We ran r²SCAN+rVV10 on MgScInI6 [P312] and found that its ⟨q_Bader⟩(Mg) is 1.68 e, its ⟨q_Bader⟩(Sc) is 1.81 e, its ⟨q_Bader⟩(In) is 0.68 e and its ⟨q_Bader⟩(I) is -0.69 e.
We ran r2SCAN on Ti2Mo2N5 [C2/m] (spin polarisation off) and found that its volume is 10.2 Å³/atom.
We ran HISS on HgTe [P63/mmc] (remark: doubtful: it relaxed to a cell whose proportions differ from the given one's by over 8%) and found that its computed bandgap energy is 0.00 eV. In experiments on HgTe (phase not stated), the band gap is 0.0 eV (zero-gap material).
When the Al2O3–crystalline IrZn interface is calculated with r²SCAN with HSE06 band edges (remark: a learned potential made the glass; doubtful), the hole Schottky barrier is 3.60 eV.
When Y5BiTe5 [C2/m] is calculated with r²SCAN+rVV10 (remark: metallic, and in good metals electrons carry most of the heat), the Pugh's ductility index (B/G) is 1.61, the vl is 3.95 km/s, the transverse sound velocity is 2.30 km/s, the average acoustic velocity is 2.55 km/s, the θ_Debye is 240 K and the κL,min is 0.48 W m-1 K-1.
We ran r²SCAN+rVV10 with HSE06 band edges on a substitutional N impurity at the Se site in monoclinic InSe and found that its emission FWHM at room temperature for electron capture in charge state 0 is 0.36 eV.
We ran r2SCAN on Ti3V2Al3 [Immm] and found that its shear modulus G is 51.0 GPa, its E-modulus is 134 GPa, its Poisson coefficient is 0.31, its density is 4.35 g/cm^3, its bulk modulus of elasticity is 118 GPa and its elastic anisotropy index Aᵁ is 7.7.
When Ga2AlIn2As5 [R3m] is calculated with PBEsol, the lowest Γ-point phonon frequency excluding acoustic modes (imaginary reported as negative) is 34.76 1/cm.
We ran r²SCAN + spin-orbit coupling on IrSbTe [P213] (remark: The undoped crystal's own electrons and holes change the coefficient by 10 μV/K or more up to 10¹⁸ per cm³ at 900 K, and the second set's often at heavier doping and lower temperature too. Those values hang on the gap, and on giving electrons and holes the same relaxation time. r2SCAN usually makes a gap too narrow. HSE06 gives these bands a gap of 1.22 eV) and found that its intrinsic carrier conc. (T = 600 K) is 2.1e+16 cm^-3 and its intrinsic carrier conc. (T = 900 K) is 8.2e+17 cm^-3.
We ran r²SCAN+rVV10 on Cu2ZnSnTeSe3 [Cm] and found that its formation enthalpy is -0.39 eV per atom.
When Li3Sb [Fm-3m] is calculated with r2SCAN, the bulk elastic modulus is 34 GPa.
When the Ca2V2O7 (0 0 1) surface [P-1] (terminated by O over O and CaO) is calculated with r2SCAN, the surface energy γ is 0.56 J m-2.
When LaIr2Si2 [P4/nmm] is calculated with r2SCAN, the electron-phonon resistivity at 300 K is 47.0 uOhm cm.
When defect chalcopyrite CdAl2Se4 is calculated with r²SCAN+rVV10, the root mean square atomic displacement (Cd, ∥ c, 298 K) is 0.135 Å, the rms vibrational amplitude of cadmium in a direction perpendicular to c at 298 K is 0.119 Å, the root mean square atomic displacement (Al, ∥ c, 298 K) is 0.101 Å, the rms vibrational amplitude of aluminum in a direction perpendicular to c at 298 K is 0.105 Å, the root mean square atomic displacement (Se, ∥ c, 298 K) is 0.107 Å and the rms vibrational amplitude of selenium in a direction perpendicular to c at 298 K is 0.106 Å.
We ran r²SCAN+rVV10 on a-La-Hf-Bi-O (cation ratio La:Hf:Bi = 50:36:14) (remark: a learned potential made the glass) and found that its cv (harmonic, 500 K) is 0.326 kJ/(kg K) and its cv (harmonic, 600 K) is 0.333 kJ/(kg K).
We ran r²SCAN+rVV10 on C32H20Co2N2O8 [C2/m] and found that its effective mass of electrons in the layer plane is 3.5 m_e, its electron DOS effective mass is 3.6 m_e, its NC (300 K) is 1.7e+20 cm^-3, its energy separation to the next conduction band is 0.32 eV, its mh is 21 m_e and its hole eff. mass (in-plane) is 14 m_e.
We ran r2SCAN on the Mn3Pd7 (0 1 0) surface [C2/m] and found that its surface energy γ is 1.70 J m-2.
We ran HSE06 + spin-orbit coupling on conduction electrons in CuNbO3 [P21/c] and found that its Seebeck coefficient S at T = 600 K and doping concentration 1e+18 cm⁻³ is -668 μV/K, its Seebeck coefficient S at T = 600 K and doping concentration 1e+19 cm⁻³ is -471 μV/K, its Seebeck coefficient S at T = 600 K and doping concentration 1e+20 cm⁻³ is -282 μV/K and its Seebeck coefficient S at T = 600 K and doping concentration 1e+21 cm⁻³ is -135 μV/K.
When LaIn5 [Cmmm] is calculated with r2SCAN, the net magnetic moment μ is 0.00 Bohr magnetons per atom.
When Nb4InSnC2 [P-6m2] is calculated with HSE06, the lowest Γ-point phonon frequency excluding acoustic modes (imaginary reported as negative) is 72.18 1/cm.
When FePd5Pt6 [Cmmm] is calculated with r2SCAN (remark: metallic, and in good metals electrons carry most of the heat), the Pugh's ductility index (B/G) is 3.02, the vl is 4.45 km/s, the transverse sound velocity is 2.13 km/s, the average acoustic velocity is 2.40 km/s, the θ_Debye is 290 K and the κL,min is 0.80 W m-1 K-1.
We ran r2SCAN on Hf6Fe5Ir [Cmmm] and found that its ⟨q_Bader⟩(Hf) is 1.36 e, its ⟨q_Bader⟩(Fe) is -1.18 e and its ⟨q_Bader⟩(Ir) is -2.28 e.
We ran r²SCAN+rVV10 on In3AsS6 [P1] and found that its computed lowest direct bandgap is 1.40 eV.
We ran r²SCAN+U on Sr2MnSnO6 [Fm-3m] and found that its mean Sr Bader volume is 15.6 Å³, its mean Mn Bader volume is 6.5 Å³, its mean Sn Bader volume is 9.1 Å³ and its mean O Bader volume is 12.4 Å³.
We ran r²SCAN with HSE06 band edges on O vacancy in ScAlCO [P63mc] (remark: further charges may be stable) and found that its N_unpaired (q = +1) is 1 and its N_unpaired (q = 0) is 0.00.
We ran r²SCAN+rVV10 on C14H14N4O6 [P-1] and found that its nearest-neighbour C–H distance is 1.08 Å, its nearest-neighbour O–N distance is 1.23 Å, its nearest-neighbour C–N distance is 1.33 Å and its nearest-neighbour C–O distance is 1.43 Å.
We ran r²SCAN+rVV10 with HSE06 band edges on a substitutional In impurity at the Cd site in CdCON2H4Cl2 [P-1] (in equilibrium with the host's decomposition products) (remark: further charges may be stable) and found that its formation energy E_f of the defect with charge +1 for a Fermi level at the top of the valence band is -1.91 eV, its formation energy E_f of the defect with charge 0 for a Fermi level at the top of the valence band is 1.59 eV and its formation energy E_f of the defect with charge -1 for a Fermi level at the top of the valence band is 4.97 eV.
We ran r²SCAN+U on PbAcCu2F8 [I-4] and found that its N(EF) is 0.86 per eV per atom.
When SrScPt2Ga2 [P-3m1] is calculated with HSEsol, the lowest Γ-point phonon frequency excluding acoustic modes (imaginary reported as negative) is 64.13 1/cm.
When TiPd9Te2 [P4/mmm] is calculated with r2SCAN, the Vzz(Ti) is 0.35 ×10²¹ V/m², the electric field gradient asymmetry η at the titanium nucleus is 0.00, the magnitude of e²qQ/h at the Ti site is 2.09 MHz and the frequency of the uppermost Ti NQR line is 0.448 MHz.
When scheelite SrWO4 [I41/a] (+0.75% uniaxial strain parallel to [110]) is calculated with HISS, the computed minimum direct band gap is 6.840 eV.
When ScNi4Al8 [I4/mmm] is calculated with r2SCAN, the magnitude of e²qQ/h at the Ni site is 13.1 MHz and the frequency of the uppermost Ni NQR line is 6.61 MHz.